DFT results

Ba2Sc2O5 (C2/m) / r²SCAN+D3(BJ) / cell volume: 293.7 Å³ / number of atoms in the cell: 18
cubic LaAlO3 (Pm-3m) / DFT-r2SCAN / cell volume (5 atoms): 54.30 Å³ / volume per atom: 10.86 Å³
TlBiSeTe (R3m, no. 160) / DFT-PBEsol / cell volume (hexagonal axes, 12 atoms): 374.8 Å³ / volume per atom: 31.23 Å³
copper gallium selenide CuGa<sub>3</sub>Se<sub>5</sub> (P1, no. 1) / r²SCAN+rVV10 / cell volume (Z = 1): 207.4 Å³ / volume per atom: 23.04 Å³
HfZrSn2Se8 (P-1) / vdW-DF2 / cell volume (12 atoms): 352.2 Å³ / volume per atom: 29.35 Å³
Sr-Y-Au-Ga compound SrYAu<sub>2</sub>Ga<sub>2</sub> (P-3m1, no. 164) / DFT-PBEsol / cell volume (Z = 1): 133.4 Å³
Y-Mg-Pd-Zn compound YMg<sub>5</sub>Pd<sub>3</sub>Zn<sub>3</sub> (Imm2, no. 44) / DFT-HSE06 / cell volume: 428.2 Å³ / number of formula units Z: 2
strontium silver silicide SrAgSi (P6<sub>3</sub>/mmc, no. 194) / DFT-PBEsol / cell volume (Z = 2): 146.7 Å³ / volume per atom: 24.45 Å³
nickel manganese selenide NiMnSe<sub>4</sub> (P2/m, no. 10) / r²SCAN+rVV10 / cell volume (6 atoms): 121.8 Å³ / volume per atom: 20.30 Å³
TiNbS6 (Pm) / DFT-r2SCAN / cell volume (8 atoms): 156.3 Å³
HgZnSSe (R3m) / DFT-r2SCAN / cell volume (hexagonal axes, 12 atoms): 291.4 Å³
cesium calcium mercury fluoride Cs<sub>3</sub>CaHg<sub>2</sub>F<sub>9</sub> (P-3m1, no. 164) / DFT-r2SCAN / cell volume (Z = 1): 284.7 Å³